First-principles data

r²SCAN predicts that tungsten technetium silicide (W7TcSi2) (P4/mmm, No. 123) has a unit cell volume (20 atoms) of 300.0 Å³.
r²SCAN gives Ba2AlTaO6 (Fm-3m) a unit cell volume (40 atoms) of 507.0 Å³.
r²SCAN gives Ca2La3Ge5 (Cmcm) a unit cell volume (Z = 8) of 2090 Å³.
PET-MAD-S 1.6 (machine-learned potential) predicts that beryllium cadmium zinc telluride (Be2CdZn2Te5) (I-4m2, No. 119) has a unit cell volume of 546.2 Å³ and a number of atoms in the cell of 20.
MS0 predicts that CsCaHF2 (P4/mmm) has a unit cell volume (Z = 1) of 95.29 Å³.
r²SCAN gives sodium cadmium fluoride (Na5Cd3F12) (P-62m, No. 189) a unit cell volume (Z = 1) of 270.2 Å³.
r²SCAN predicts that TaAlB4 (P6/mmm) has a unit cell volume (Z = 1) of 52.98 Å³ and a volume per atom of 8.830 Å³.
rSCAN gives the Cu-Sn compound CuSn2 (Fm-3m, No. 225) a unit cell volume of 266.7 Å³, a number of atoms in the cell of 12 and a volume per atom of 22.23 Å³.
SOGGA11 gives RuCoNiAl3 (P4mm) a unit cell volume (Z = 1) of 76.63 Å³.
GGA-PBEsol gives manganese germanide (Mn3Ge) (P63/mmc, No. 194) a unit cell volume of 91.99 Å³ and a number of atoms in the cell of 8.
SevenNet-0 (machine-learned potential) gives Fe4Se3S3 (R32, No. 155) a unit cell volume (hexagonal axes) of 462.9 Å³ and a number of formula units Z of 3.
GGA-PBEsol gives the Ni-Co-Pd compound NiCo4Pd (P2/m, No. 10) a unit cell volume (Z = 1) of 67.25 Å³.
GGA-PBEsol predicts that K2B2ZrO6 (R-3m, No. 166) has a unit cell volume (hexagonal axes) of 422.2 Å³ and a number of formula units Z of 3.
r²SCAN gives TaSb3O8 (P1, No. 1) a unit cell volume (48 atoms) of 639.4 Å³.
r²SCAN+U predicts that calcium copper cobalt oxide (Ca7Cu16CoO32) (P1, No. 1) has a unit cell volume (56 atoms) of 602.0 Å³.
GGA-PBE gives the Au-Cu-In-Ag compound Au2Cu2InAg (I4mm, No. 107) a unit cell volume of 216.9 Å³ and a number of formula units Z of 2.
GGA-PBEsol predicts that Ag2TaPO6 (P-1, No. 2) has a unit cell volume of 271.3 Å³ and a number of atoms in the cell of 20.
LDA gives LiH (R3m) a unit cell volume (hexagonal axes, 12 atoms) of 94.07 Å³ and a volume per atom of 7.839 Å³.
PET-MAD-S 1.6 (machine-learned potential) gives Rb5BrI4 (I4/mmm, No. 139) a unit cell volume (20 atoms) of 979.3 Å³ and a volume per atom of 48.96 Å³.
GGA-PBEsol gives SrCuO6I (P312, No. 149) a unit cell volume of 122.3 Å³ and a number of atoms in the cell of 9.
PET-OMat-S (machine-learned potential) gives Sc3CoPd2Ag3Zn3 (Imm2) a unit cell volume (Z = 2) of 398.9 Å³.
GGA-PBEsol gives In3GaAsSb3 (Pm, No. 6) a unit cell volume of 251.7 Å³, a number of formula units Z of 1 and a volume per atom of 31.46 Å³.
r²SCAN gives BeAl2TeSe3 (P1, No. 1) a unit cell volume of 168.9 Å³ and a number of formula units Z of 1.
r²SCAN predicts that the Nb-Pt-Zn compound NbPt3Zn2 (P4/mmm, No. 123) has a unit cell volume (Z = 1) of 89.02 Å³.
r²SCAN predicts that zirconium antimonide (ZrSb) (P63/mmc, No. 194) has a unit cell volume (4 atoms) of 102.2 Å³ and a volume per atom of 25.56 Å³.
GGA-PBE gives thallic phosphate (Cmcm, No. 63) a unit cell volume (Z = 4) of 331.4 Å³.
r²SCAN gives Ba3Cu2O5 (Cmcm) a unit cell volume of 670.4 Å³, a number of atoms in the cell of 40 and a volume per atom of 16.76 Å³.
r²SCAN predicts that rhodium palladium antimonide (Rh2PdSb) (P4/mmm, No. 123) has a unit cell volume of 61.76 Å³, a number of formula units Z of 1 and a volume per atom of 15.44 Å³.
r²SCAN+rVV10 predicts that CaHf3O6F2 (P2/c, No. 13) has a unit cell volume of 284.9 Å³, a number of formula units Z of 2 and a volume per atom of 11.87 Å³.
Tersoff (force field) predicts that zinc monoxide (F-43m, No. 216) has a unit cell volume of 94.33 Å³ and a number of atoms in the cell of 8.
GGA-PBE gives cobalt tantalum zirconium silicide (Co4TaZrSi4) (C2/m, No. 12) a unit cell volume of 264.8 Å³, a number of atoms in the cell of 20 and a volume per atom of 13.24 Å³.
GGA-PBEsol gives InBPAs (Pmm2, No. 25) a unit cell volume (Z = 1) of 74.90 Å³.